First-principles data

crystal & symmetry & theory & remark & result \\
\hline
YCuIn$_{5}$ & P4/mmm & r2SCAN & - & distance to the convex hull 35 meV/atom; atomisation energy per atom 3.16 eV atom⁻¹; Fermi-level density of states 0.35 per eV per atom; γ$_{bare}$ 5.81 mJ/(mol K²); volumetric mass density 7.45 g/cm3 \\
amorphous B$_{42}$C$_{48}$H$_{10}$ (1.727 g/cc) & - & r2SCAN+rVV10 & a learned potential made the glass & vibrational contribution to the entropy at 300 K 0.867 k_B per atom; ZPVE 150 meV/atom \\